Calculated properties

DFT (r2SCAN) gives rock-salt zirconium carbide [Fm-3m, cubic] a phonon-limited resistivity at 300 K along the best direction in r2SCAN of 18.22 μΩ cm.